We ran r2SCAN+rVV10 with HSE06 band edges on an antimony-for-germanium substitution (SbGe) in γ-GeSe4Sr2 (at the defect's most favorable μ limit) and found that its defect formation energy E^f for a mid-gap Fermi level is 0.90 eV. When an aluminum-for-silicon substitution (AlSi) in Mg2O4Si [No. 227] (at the defect's most favorable μ limit) is calculated with r2SCAN with HSE06 band edges (remark: further charges may be stable), the defect formation energy E^f for a mid-gap Fermi level is 0.04 eV. We ran r2SCAN with HSE06 band edges on an oxygen interstitial (O_i) in AlO4SiTl [No. 62] (at the defect's most favorable μ limit) and found that its defect formation energy E^f for a mid-gap Fermi level is 2.87 eV. When a nickel vacancy defect (VNi) in O1-NiO2 [No. 164] (atomic chemical potentials pinned by the products of host decomposition) is calculated with r2SCAN+rVV10 with HSE06 band edges (remark: further charges may be stable), the defect formation energy E^f for a mid-gap Fermi level is 4.62 eV.